formula	symmetry	functional	remark	result
Hf1 S1 Ta1 Te3	P3m1, no. 156	HSE06+D3(BJ)	-	unit cell volume (Z = 1) 144.9 Å³
Fe4 Li1 Se4	Cmm2, no. 35	r2SCAN	-	unit cell volume 369.7 Å³; number of atoms in the cell 18; volume per atom 20.54 Å³
Ge1 O5 Ta1 Tl1	Pna2_1, no. 33	r2SCAN	-	unit cell volume (Z = 8) 1006 Å³
Cr1 Ga3 Te6	Cm, no. 8	r²SCAN+rVV10	-	unit cell volume (Z = 2) 619.2 Å³
Mn1 Nb2 O6	P4_2/mnm, no. 136	r²SCAN+rVV10	-	unit cell volume 208.7 Å³; number of formula units Z 2
Co3Zn	P4/mmm	rev-vdW-DF2	-	unit cell volume (4 atoms) 44.85 Å³
Mg1 O1	-	PBE	-	unit cell volume (Z = 4) 76.94 Å³
C5H5NO3S	P21/c	r²SCAN+D3(BJ)	-	unit cell volume (Z = 4) 570.5 Å³
Au1 In1 Ni1 Zr2	Cmmm, no. 65	AM05	-	unit cell volume (20 atoms) 368.5 Å³
Fe5Ge2Si	Fmmm	PBEsol	not the ground state	unit cell volume 351.6 Å³; number of atoms in the cell 32
Ag2 Ba8 Pd1	C2/m, no. 12	r2SCAN	-	unit cell volume (Z = 2) 1120 Å³
Ag1 In1 Te2	Pmn2_1, no. 31	r2SCAN	-	unit cell volume (8 atoms) 274.6 Å³
Ag1 Lu1 Na2 O3	P4/mmm, no. 123	r2SCAN	-	unit cell volume (Z = 1) 92.89 Å³; volume per atom 13.27 Å³
Ga1 H4 K1	F-43m, no. 216	r2SCAN	-	unit cell volume (24 atoms) 389.4 Å³; volume per atom 16.22 Å³
Ge1 Se2 Sn1 Y4	P2/m, no. 10	LAK	-	unit cell volume 218.0 Å³; number of formula units Z 1
B2 ZrCu	-	LDA	-	unit cell volume (Z = 1) 32.69 Å³